| Crystal | Space group | Theory | Second-order elastic constant C11 [GPa] | Second-order elastic constant C12 [GPa] | Second-order elastic constant C13 [GPa] | Second-order elastic constant C22 [GPa] | Second-order elastic constant C23 [GPa] | Second-order elastic constant C33 [GPa] |
|---|---|---|---|---|---|---|---|---|
| Sc4PtAu3 | Pmm2, orthorhombic | r2SCAN meta-GGA | 126 | 86.5 | 83.2 | 172 | 108 | 182 |